First-principles data

Formula & Symmetry & Method & Spin polarisation at the Fermi level [%] \\
\hline
CuNiRhO4 & Imma & r²SCAN+U & -98 \\
Ag6MoF12 & R-3 & r2SCAN meta-GGA & 93 \\